Computed values

Task: estimate the r²SCAN result for a (100)-oriented Sr2AlBiO6 surface (space group #87) (11.1 Å thick layer).
Answer: VBM depth below vacuum 5.89 eV

Q: What does sX-LDA give for a (101)-oriented RaCd2P2 surface (space group #139) (12.2 Å thick layer)?
A: The VBM depth below vacuum is 4.81 eV.

Task: estimate the r²SCAN result for a (001)-oriented α-strontium pyrophosphate surface (top layer SrO2, then P, from the bulk band edges).
Answer: VBM depth below vacuum 6.23 eV

Task: estimate the r²SCAN+rVV10 result for the (310) surface of BaAl2Se4 (space group P4/nbm) (ending in 0.5 Se (out of 2 Se) over half a plane of Ba, 0.5 Se (out of 2 Se), half a plane of Al, 1.5 Se (out of 2 Se), half a plane of Ba, 1.5 Se (out of 2 Se) and 2 Al, from the bulk band edges).
Answer: VBM depth below vacuum 5.28 eV

Task: estimate the r²SCAN result for the (110) surface of Ca3Al2P4 (space group C2/c) (ending in Ca over P, from the bulk band edges).
Answer: VBM depth below vacuum 3.60 eV

Q: What does r²SCAN+rVV10 give for a (001)-oriented Cs4PbO3 surface (space group #4) (top layer O, then Cs, from the bulk band edges)?
A: The VBM depth below vacuum is 2.50 eV.

Q: What does HSE give for a (100)-oriented BaCr(PO4)2 surface (space group #12) (top layer O, then O, from the bulk band edges)?
A: The VBM depth below vacuum is 8.55 eV.

Task: estimate the r²SCAN result for a (11-20)-oriented AlSi3C3N surface (space group #160).
Answer: VBM depth below vacuum 5.16 eV

Q: What does HSE give for the (010) surface of AgCuPO4 (space group Pbca) (ending in AgCuO2 over O, from the bulk band edges)?
A: The VBM depth below vacuum is 7.78 eV.

Task: estimate the HSEsol+SOC result for a (100)-oriented AuAsO4 surface (space group #82) (6.0 Å thick layer).
Answer: VBM depth below vacuum 8.81 eV

Q: What does HSE give for a (100)-oriented YCu7O12 surface (space group #204) (top layer 2 O, then 2 O and 4 Cu, from the bulk band edges)?
A: The VBM depth below vacuum is 7.21 eV.

Q: What does HSE give for a (11-20)-oriented VFe4AlSi2 surface (space group #166) (top layer VFe4AlSi2, then VFe4AlSi2, from the bulk band edges)?
A: The VBM depth below vacuum is 4.80 eV.

Q: What does HSE give for a (110)-oriented Ag2MgGeTe4 surface (space group #121) (top layer Te, then 2 Ag, from the bulk band edges)?
A: The VBM depth below vacuum is 5.90 eV.

Q: What does HISS+SOC give for a (110)-oriented cubic barium fluoride surface (space group #225) (4.3 Å thick layer)?
A: The VBM depth below vacuum is 9.09 eV.

Q: What does r²SCAN+rVV10 give for the (010) surface of InAlS3 (space group Cmc21) (ending in S over S and Al, from the bulk band edges)?
A: The VBM depth below vacuum is 7.09 eV.

Task: estimate the HSE result for the (11-20) surface of KCdZn2(BO3)2F (space group P-31c) (ending in O over O, from the bulk band edges).
Answer: VBM depth below vacuum 7.69 eV

Q: What does HSE give for a (20-1)-oriented MnCr2Se4 surface (space group #12) (top layer Se, then Cr, from the bulk band edges)?
A: The VBM depth below vacuum is 5.71 eV.

Task: estimate the r²SCAN result for the (110) surface of Mg3MoN4 (space group Pmn21) (ending in Mg over N and Mg, from the bulk band edges).
Answer: VBM depth below vacuum 4.85 eV

Q: What does GGA-PBEsol give for a (110)-oriented CsCl-type cesium hydride surface (space group #221) (10.5 Å thick layer)?
A: The VBM depth below vacuum is 2.83 eV.

Q: What does HSE give for a (110)-oriented sillenite-type Bi12TiO20 surface (top layer half a layer of Bi, then 3 O, from the bulk band edges)?
A: The VBM depth below vacuum is 6.11 eV.

Q: What does HSE give for a (101)-oriented Mg2CdZnS4 surface (space group #121) (top layer half a layer of S, then Mg, from the bulk band edges)?
A: The VBM depth below vacuum is 7.12 eV.

Q: What does HSE give for a (100)-oriented RbAgInCl6 surface (space group #5) (13.8 Å thick layer)?
A: The VBM depth below vacuum is 6.57 eV.

Q: What does r²SCAN give for a (02-21)-oriented Ba8La15WO32 surface (space group #166)?
A: The VBM depth below vacuum is 2.38 eV.

Task: estimate the r²SCAN+rVV10 result for a (130)-oriented Ba2CdAs2 surface (space group #36).
Answer: VBM depth below vacuum 3.26 eV

Task: estimate the HSE result for the (001) surface of CaGa2S4 (space group Fddd) (ending in half a plane of Ca over S, from the bulk band edges).
Answer: VBM depth below vacuum 5.46 eV

Task: estimate the HSE result for the (010) surface of CrVO4-type InPO4 (space group Cmcm) (ending in half a plane of In over 2 O, from the bulk band edges).
Answer: VBM depth below vacuum 9.83 eV

Q: What does r²SCAN+rVV10 give for a (001)-oriented Bi5O5ICl4 surface (space group #130)?
A: The VBM depth below vacuum is 7.38 eV.

Task: estimate the r²SCAN result for a (11-20)-oriented BaSn3O4 surface (space group #190) (top layer Sn, then Sn and 2 O, from the bulk band edges).
Answer: VBM depth below vacuum 5.25 eV

Task: estimate the HSE result for a two-dimensional (2D) nanosheet of Hf2PtSe3Te3.
Answer: VBM depth below vacuum 5.27 eV

Task: estimate the r²SCAN+rVV10 result for a (023)-oriented GeNTe surface (space group #12) (top layer N, then half a layer of Te and N, from the bulk band edges).
Answer: VBM depth below vacuum 4.27 eV

Task: estimate the HSE result for the (010) surface of monoclinic Cu2GeS3 (space group Cc) (ending in half a plane of Cu2S2 over CuGeS2, from the bulk band edges).
Answer: VBM depth below vacuum 5.65 eV

Task: estimate the HSE result for the (20-1) surface of Ba2Nb6O15(TeO3)2 (space group C2/m) (ending in half a plane of O over 3 O, from the bulk band edges).
Answer: VBM depth below vacuum 7.98 eV